First-principles data

DFT (r2SCAN) run on BaSr [Fd-3m] finished: formation energy from the elements = 0.00 eV atom⁻¹
r2SCAN+U run on monoclinic manganese indium oxide MnInO3 [#11] finished: formation energy from the elements = -1.91 eV atom⁻¹
r2SCAN+rVV10 run on tetragonal Hf-Bi compound Hf2Bi [#139] (remark: doubtful: it includes the strain energy of another functional's geometry) finished: formation energy from the elements = -0.15 eV atom⁻¹
r2SCAN+rVV10 run on tetragonal niobium vanadium oxide NbV3O10 [#115] finished: formation energy from the elements = -2.52 eV atom⁻¹
DFT (r2SCAN) run on tetragonal Y-Ni-Rh-Ga compound YNiRhGa2 [#129] finished: formation energy from the elements = -0.76 eV atom⁻¹
r2SCAN+D3 run on ThSi2-type BaGe2 [I41/amd] finished: formation energy from the elements = -0.60 eV atom⁻¹
WC run on triclinic Ba2Au4Sn2SeS5Te2 [#1] (remark: doubtful: it includes the strain energy of another functional's geometry) finished: formation energy from the elements = -0.66 eV atom⁻¹
r2SCAN+U run on triclinic Ba2V3HP6O22 [#2] finished: formation energy from the elements = -2.69 eV atom⁻¹
BEEF-vdW run on orthorhombic chromium arsenide CrAs [#62] finished: formation energy from the elements = -0.18 eV atom⁻¹
DFT (r2SCAN) run on hexagonal Y-Pd-In-Al compound Y3PdIn2Al3 [#189] finished: formation energy from the elements = -0.74 eV atom⁻¹
DFT (r2SCAN) run on Ta2ZrV2N5 [P3m1] finished: formation energy from the elements = -1.28 eV atom⁻¹
DFT (r2SCAN) run on orthorhombic niobium chromium gallium carbide Nb12CrGa5C6 [#38] finished: formation energy from the elements = -0.54 eV atom⁻¹